{"formula": "CoAl₆", "sg": "Fmmm, no. 69", "xc": "EAM (force field)", "unit cell volume (28 atoms) [Å³]": 442.0}
{"formula": "La2Pt6Ga", "sg": "C2/m", "xc": "r2SCAN meta-GGA", "volume of the conventional unit cell [Å³]": 344.7, "number of formula units Z": 2}
{"formula": "Be₁₅WS₁₆", "sg": "I-43m, no. 217", "xc": "r2SCAN meta-GGA", "conventional cell volume (Z = 2) [Å³]": 952.3}
{"formula": "Y2CrTaO7", "sg": "Imma", "xc": "r2SCAN+U", "unit-cell volume (44 atoms) [Å³]": 529.8}
{"formula": "KMgNiF₇", "sg": "Imma, no. 74", "xc": "r2SCAN meta-GGA", "volume of the conventional unit cell [Å³]": 541.6, "number of atoms in the cell": 40, "volume per atom [Å³]": 13.54}
{"formula": "SrMg₈Rh₄", "sg": "I4/mmm, no. 139", "xc": "r2SCAN meta-GGA", "unit-cell volume [Å³]": 490.1, "number of atoms in the cell": 26}
{"formula": "Hf₂Nb₃CN₄", "sg": "Immm, no. 71", "xc": "DFT (PBE)", "cell volume V [Å³]": 226.0, "number of atoms in the cell": 20}
{"formula": "Lu₂MnVO₆", "sg": "P2₁/c, no. 14", "xc": "r2SCAN+U", "cell volume [Å³]": 222.8, "number of formula units Z": 2}